First-principles data

* potassium silver phosphide (K₂AgP) [Cmcm, orthorhombic]: r2SCAN+rVV10 bulk modulus B0 27 GPa
* cubic perovskite RbMgF₃: r²SCAN (remark: without LO-TO splitting) ω_max(Γ) 405 1/cm
* gallium zirconium chloride (Ga₃ZrCl₇) [Cm, monoclinic]: r2SCAN+rVV10 average QTAIM charge of Ga 0.76 e, average QTAIM charge of Zr 2.43 e, average QTAIM charge of Cl -0.67 e
* Rb₂InSbTe₄ [P2/m, monoclinic]: optB88-vdW (remark: doubtful: the gap is so narrow that the bands may be inverted) hole effective mass (harmonic mean over directions) 0.950 m_e
* stack of two NiGa₂S₄ monolayers: r2SCAN+rVV10 layer-breathing force constant per unit area (Kz) 47.2 GPa/nm, shear stiffness Ks 12.8 GPa/nm, spacing between the closest atomic planes of the two layers 3.196 angstrom
* barium ruthenium rhodium germanide (Ba₂RuRhGe₂) [P4̄m2, tetragonal], neutral Rh antisite on the Ru site, 24-site supercell: HSE06 average DOS within approximately ±0.4 eV of the Fermi level 0.465 states/eV per atom
* thallium manganese zirconium sulfide (TlMnZrS₃) [Cmcm, orthorhombic]: r²SCAN abs(m_spin) on Mn (SOC) 3.74 μB, abs(m_spin) on Zr (SOC) 0.24 μB
* zinc aluminum antimonide (ZnAlSb₂) [I4̄2d, tetragonal]: r2SCAN+rVV10 mean energy of the filled antimony 5p states measured from the Fermi level -2.09 eV